Sr$_{2}$NiPoO$_{6}$ [C2/m]
functional: r2SCAN+U
electron density of states mass: 0.50 m_e
effective density of conduction states at 300 K: 8.8e+18 per cm³
distance to the next conduction band of its spin: 1.32 eV
hole mass: 0.89 m_e
hole density of states mass: 2.1 m_e
effective density of valence states at 300 K: 7.7e+19 per cm³